Calculated properties

| compound | space group | functional | Cl EFG V$_{zz}$ [10²¹ V/m²] | asymmetry parameter of the electric field gradient at the chlorine site | NQR frequency ν(³⁵Cl) [MHz] | ³⁵Cl NQCC [MHz] |
|---|---|---|---|---|---|---|
| BrCl$_2$ | Cmce, no. 64 | r2SCAN+rVV10 | 54.40 | 0.07 | 53.77 | 107.47 |
| SeOCl2 | Pnma | r2SCAN+D4 | 28.93 | 0.09 | 28.61 | 57.14 |